First-principles data

wurtzite SiC was studied in r2SCAN, where its hole mass (in the ab plane) equals 1.1 m_e and its hole mass (along c) equals 1.4 m_e. Experimentally, SiC (4H, P63mc) has a hole mass of 0.66 m_e (in the basal plane, 298 K) and a hole mass of 1.75 m_e (along c, 298 K).
Within r²SCAN+rVV10, ErSI in Pmmn is found to have a hole mass (along a) of 0.62 m_e, a hole mass (along c) of 0.82 m_e and a hole mass (along b) of 1.2 m_e.
Within r2SCAN, ZrHgTlF7 in Cmcm is found to have a hole mass (along b) of 2.6 m_e, a hole mass (along a) of 13 m_e and a hole mass (along c) of 15 m_e.
C10H8N2O3S in P-1 was studied in r²SCAN+rVV10, where its hole mass (at 3° from [110]) equals 3.6 m_e, its hole mass (at 6° from the normal to the ab plane) equals 8.3 m_e and its hole mass (at 7° from [1−10]) equals 36 m_e.
Within r2SCAN, MoWErNaO8 in I-4 is found to have a hole mass (in the ab plane) of 2.5 m_e and a hole mass (along c) of 13 m_e.
MnCa3Br2Cl6 in C2/m was studied in r²SCAN+U+rVV10, where its hole mass (along b) equals 14 m_e, its hole mass (at 29° from [101]) equals 15 m_e and its hole mass (at 13° from [10−1]) equals 20 m_e.
FeSeO4 in Pnma was studied in r²SCAN+U, where its hole mass (along c) equals 18 m_e, its hole mass (along b) equals 32 m_e and its hole mass (along a) equals 49 m_e.
Within r2SCAN, Ag2BaSiSeS3 in P1 is found to have a hole mass (at 22° from the normal to the ab plane) of 0.38 m_e, a hole mass (at 25° from [1−10]) of 0.42 m_e and a hole mass (at 16° from [11−1]) of 0.66 m_e.
Within r²SCAN+U, MnMgP2O7 in C2 is found to have a hole mass (along b) of 5.8 m_e and a hole mass (at 4° from a) of 15 m_e.
Within r2SCAN, InBeLa3S7 in P63 is found to have a hole mass (in the ab plane) of 1.7 m_e and a hole mass (along c) of 1.8 m_e.
Sm2ZnS2O14Te2 in P-1 was studied in r2SCAN, where its hole mass (at 2° from a) equals 1.9 m_e and its hole mass (at 16° from c) equals 46 m_e.
AlNiMg30O32 in P4/mmm was studied in r²SCAN+U, where its hole mass (along c) equals 17 m_e.
Rb2Pd3Se4 in Fddd was studied in r²SCAN+rVV10, where its hole mass (along a) equals 1.2 m_e, its hole mass (along b) equals 1.5 m_e and its hole mass (along c) equals 11 m_e.
KHgS3C3N3 in P21/m was studied in r2SCAN, where its hole mass (along b) equals 1.9 m_e, its hole mass (at 11° from the normal to the ab plane) equals 2.9 m_e and its hole mass (at 11° from a) equals 6.2 m_e.
Within r²SCAN+U, Re2Fe2Ca3O12 in P1 is found to have a hole mass (at 2° from [11−1]) of 4.6 m_e and a hole mass (at 29° from the normal to the ac plane) of 8.2 m_e.
Within r²SCAN+rVV10, Ca3SbP in C2/m is found to have a hole mass (normal to the bc plane) of 0.40 m_e, a hole mass (along c) of 2.7 m_e and a hole mass (along b) of 4.0 m_e.
Within r²SCAN+U, Co2BiF9 in C2 is found to have a hole mass (along b) of 3.5 m_e, a hole mass (at 9° from [101]) of 3.6 m_e and a hole mass (at 17° from [10−1]) of 5.1 m_e.
Within r²SCAN+U, UNiCeO6 in P-31c is found to have a hole mass (in the ab plane) of 5.7 m_e and a hole mass (along c) of 14 m_e.
Within r²SCAN+rVV10, Cs2ThCl4F2 in C2/m is found to have a hole mass (at 18° from [101]) of 2.3 m_e, a hole mass (along b) of 6.6 m_e and a hole mass (at 21° from [10−1]) of 14 m_e.
InCoF6 in P-1 was studied in r²SCAN+U, where its hole mass (at 8° from c) equals 2.6 m_e, its hole mass (at 10° from [1−10]) equals 3.8 m_e and its hole mass (at 8° from [11−1]) equals 7.3 m_e.
Within r2SCAN, Li2AcRhH8 in P-3m1 is found to have a hole mass (in the ab plane) of 0.47 m_e and a hole mass (along c) of 3.9 m_e.
OsAl2 in I4/mmm was studied in r2SCAN, where its hole mass (in the ab plane) equals 0.38 m_e and its hole mass (along c) equals 0.14 m_e.
SnUK2Se4 in P2/m was studied in r²SCAN+rVV10, where its hole mass (along b) equals 0.64 m_e.
Within r2SCAN, RbCeF5 in C2/c is found to have a hole mass (at 15° from the normal to the bc plane) of 9.2 m_e, a hole mass (at 15° from c) of 12 m_e and a hole mass (along b) of 40 m_e.